First-principles data

Sr(NO3)2 (Fdd2) | r2SCAN | wavenumber of the most intense infrared band 1364 1/cm | IR intensity of the most intense mode 1670 km/mol | infrared intensity sum 4644 km/mol | highest polar longitudinal optical phonon frequency 1546 1/cm
Hf5In2C3 (No. 166) | r2SCAN | compression modulus 151 GPa
SrCaSe2 (No. 129), Se_i, growth conditions giving the lowest defect formation energy | r2SCAN+rVV10 with HSE06 band edges | ΔH_f (E_F = E_VBM + E_g/2) 1.35 eV
BP(110) on a CuInTe2(110) substrate | r2SCAN+rVV10 with HSE06 band edges | band offset VBM(BP) − VBM(CuInTe2) -0.0118 eV | band offset CBM(BP) − CBM(CuInTe2) 1.11 eV
C4H3N2O3PZn (No. 14) | r2SCAN+rVV10 | stiffness coefficient c44 9.5 GPa | stiffness coefficient c55 21.9 GPa | stiffness coefficient c66 7.6 GPa | stiffness coefficient c15 4.3 GPa | stiffness coefficient c25 2.1 GPa | stiffness coefficient c35 1.1 GPa
K3Zr(SO4)F5·H2O (P21/c), (010) surface, ending in O (out of SO2) over H, O, SO (out of SO2), H, O, O, 2 K, F, K, ZrF2, F, F, F, F, ZrF2, K, F, 2 K, O, O, H and SO2 | r2SCAN | shift of the outer O atoms toward the vacuum, relative to the slab midplane -0.16 Å
AlIn3NP3 (No. 8), +3.6% [100]/[010] shear strain | optPBE-vdW (remark: without LO-TO splitting) | top zone-centre optical mode 633 1/cm
YV2Co2 (No. 139) | r2SCAN | reflectance (λ = 450 nm) 58 % | reflectance (λ = 550 nm) 53 % | reflectance (λ = 633 nm) 54 % | reflectance (λ = 650 nm) 55 %